Calculated properties

Compound & Symmetry & Theory & Result \\
\hline
zinc-blende Si0.5Ge0.5 & - & GFN1-xTB (tight binding) & cell volume (8 atoms) 185.1 Å³; volume per atom 23.14 Å³ \\
monoclinic GaO & #11 & HSE06 & cell volume (Z = 8) 195.5 Å³ \\
tetragonal Zr4CaSrBa2O12 & #139 & PBEsol & cell volume 571.4 Å³; number of formula units Z 2; volume per atom 14.29 Å³ \\
Zn2AlNO2 & Cmc21 & HSE06 & cell volume 273.1 Å³; number of formula units Z 4 \\
orthorhombic Bi2CaSr2 & #36 & PBEsol & cell volume (20 atoms) 735.9 Å³ \\
monoclinic NbMnS5 & #11 & r²SCAN+rVV10 & cell volume 268.4 Å³; number of atoms in the cell 14 \\
tetragonal Pt3Rh5 & #119 & PBEsol & cell volume (16 atoms) 224.8 Å³; volume per atom 14.05 Å³ \\
hexagonal MnScC2 & #194 & r2SCAN & cell volume 85.12 Å³; number of atoms in the cell 8; volume per atom 10.64 Å³ \\
triclinic PbAl2Se4O12 & #1 & r2SCAN & cell volume (Z = 1) 255.2 Å³ \\
rock-salt LiCl & #225 & PBE+D3(BJ) & cell volume 127.3 Å³; number of formula units Z 4 \\
hexagonal In2ZnIr2Sr & #191 & r2SCAN & cell volume 367.4 Å³; number of formula units Z 3 \\
tetragonal Ga5N4Sb & #119 & PET-OMAD-S (machine-learned potential) & cell volume (20 atoms) 286.0 Å³; volume per atom 14.30 Å³ \\